Compound	Symmetry	Theory	Result
LiGeN	P63mc	r²SCAN	volume of the unit cell (Z = 2) 72.10 Å³; volume per atom 12.02 Å³
Sn2TiVC4	P3m1	HSE	unit cell volume (8 atoms) 111.9 Å³; volume per atom 13.99 Å³